Computed values

[r²SCAN] Zr4GaP2Te4 in P2/m: cell volume = 275.4 Å³, number of atoms in the cell = 11
[r²SCAN] Al3PtBa in I4mm: cell volume (10 atoms) = 222.0 Å³, volume per atom = 22.20 Å³
[GGA-PBE] Ga2In4As3Sb3 in Cm: cell volume (Z = 2) = 736.6 Å³
[PET-MAD-S 1.6 (machine-learned potential)] GaZr3HfSi in C2: cell volume (Z = 2) = 238.2 Å³
[r2SCAN+U] Cu2MnP2O8 in P1: cell volume (13 atoms) = 147.7 Å³
[r²SCAN] TiAu2 in I4/mmm: cell volume (Z = 2) = 101.2 Å³, volume per atom = 16.87 Å³
[GGA-PBEsol] ordered AlAs0.75P0.25 in P-43m: cell volume = 178.6 Å³, number of atoms in the cell = 8
[PET-OMat-S (machine-learned potential)] Al2InSb2As in Imm2: cell volume = 357.5 Å³, number of atoms in the cell = 12
[HSE] Ta4Ca5O15 in P-3c1: cell volume (48 atoms) = 606.2 Å³
[r²SCAN] MnCu2SrN2 in P4/nmm: cell volume (12 atoms) = 164.5 Å³
[GGA-PBEsol] VTaC2 in R-3m: cell volume (hexagonal axes) = 119.0 Å³, number of atoms in the cell = 12
[GGA-PBEsol] BaAl2O4 in P6322: cell volume (14 atoms) = 206.8 Å³, volume per atom = 14.77 Å³